Computed values

r2SCAN run on RuLiAs2O6 [R3, no. 146] (remark: not the ground state; doubtful) finished: unit-cell volume (hexagonal axes, Z = 3) = 399.2 Å³, volume per atom = 13.31 Å³
PBEsol run on Pd9Mg2Cd [P-3m1] finished: unit-cell volume (12 atoms) = 181.2 Å³